HfPt2S3Se3 in #8
functional: HSE06+D3
volume of the conventional unit cell (Z = 2): 388.4 Å³
volume per atom: 21.58 Å³

Ba2Sr2Zr2SnPbO12 in #115
functional: MACE-MPA-0 (machine-learned potential)
volume of the conventional unit cell: 303.0 Å³
number of formula units Z: 1
volume per atom: 15.15 Å³

Sc3Pd2Ga4 in C2/m
functional: DFT (r2SCAN)
volume of the conventional unit cell: 311.8 Å³
number of formula units Z: 2

VGaO2 in #166
functional: DFT (r2SCAN)
volume of the conventional unit cell (hexagonal axes): 131.8 Å³
number of formula units Z: 3
volume per atom: 10.99 Å³

Pb3Zn3S5Te in P3m1
functional: DFT (r2SCAN)
volume of the conventional unit cell (12 atoms): 336.3 Å³

RbDyO2 in R-3m
functional: SevenNet-0 (machine-learned potential)
volume of the conventional unit cell (hexagonal axes): 210.1 Å³
number of formula units Z: 3
volume per atom: 17.51 Å³

Sc3Zr3In in #176
functional: DFT (r2SCAN)
volume of the conventional unit cell (Z = 2): 329.0 Å³

Lu2SnN in #166
functional: SevenNet-l3i5 (machine-learned potential)
volume of the conventional unit cell (hexagonal axes): 229.9 Å³
number of formula units Z: 3

K2Zn3Te4 in #72
functional: r2SCAN+rVV10
volume of the conventional unit cell (36 atoms): 1111 Å³

A15 V3Si in Pm-3n
functional: MACE-MPA-0 (machine-learned potential)
volume of the conventional unit cell: 101.5 Å³
number of formula units Z: 2

Y3InGa2N6 in #8
functional: DFT-PBEsol
volume of the conventional unit cell (Z = 2): 300.6 Å³
volume per atom: 12.53 Å³

Cu3AuZn4 in #229
functional: DFT (r2SCAN)
volume of the conventional unit cell: 214.2 Å³
number of atoms in the cell: 16

1T-PdSe2
functional: DFT-PBEsol
volume of the conventional unit cell: 57.56 Å³
number of formula units Z: 1

Rb2TlIn2 in #139
functional: r2SCAN+rVV10
volume of the conventional unit cell (Z = 4): 738.0 Å³
volume per atom: 36.90 Å³

CrRu2 in #12
functional: MACE-MPA-0 (machine-learned potential)
volume of the conventional unit cell: 159.7 Å³
number of atoms in the cell: 12

MoIr3 in P63/mmc
functional: rMS-RPBEl
volume of the conventional unit cell: 113.7 Å³
number of atoms in the cell: 8

Sc2InGaO6 in #148
functional: DFT-PBEsol
volume of the conventional unit cell (hexagonal axes): 362.3 Å³
number of atoms in the cell: 30

Al3NAs2 in Imm2
functional: PBE+D3
volume of the conventional unit cell: 215.8 Å³
number of formula units Z: 2

PtCu5 in #164
functional: DFT-PBEsol
volume of the conventional unit cell (Z = 1): 73.72 Å³
volume per atom: 12.29 Å³

MoNi2Si3 in R3m
functional: MACE-MPA-0 (machine-learned potential)
volume of the conventional unit cell (hexagonal axes, Z = 3): 249.9 Å³

Sc6InSnC2 in #225
functional: PET-OMat-S (machine-learned potential)
volume of the conventional unit cell (40 atoms): 751.4 Å³

antifluorite Mg2Si
functional: N12
volume of the conventional unit cell (Z = 4): 238.4 Å³

Ti2ScN in R3m
functional: DFT (r2SCAN)
volume of the conventional unit cell (hexagonal axes, 12 atoms): 181.8 Å³

NbPdGe in #186
functional: DFT (LDA)
volume of the conventional unit cell: 92.61 Å³
number of atoms in the cell: 6